Formula & Symmetry & Theory & Result \\
\hline
Ba$_{3}$Er$_{2}$O$_{5}$Cl$_{2}$ & #139 & r2SCAN & elastic modulus c$_{11}$ 147 GPa; elastic modulus c$_{12}$ 74.6 GPa; elastic modulus c$_{13}$ 37.1 GPa; elastic modulus c$_{33}$ 99.4 GPa; elastic modulus c$_{44}$ 26.2 GPa; elastic modulus c$_{66}$ 63.0 GPa \\
LaCuPO & #129 & r2SCAN & intraband plasma frequency 3.41 eV; square root of the mean-square Fermi velocity 4.60 ×10⁵ m/s; figure of merit ρ$_{0λ}$ 20.0 ×10⁻¹⁶ Ω m²; minimum unscreened plasma frequency 0.65 eV; ω$_{p}$,max 4.15 eV; product of bulk resistivity and mean free path (ρ$_{0λ}$) along the optimal axis 13.6 ×10⁻¹⁶ Ω m² \\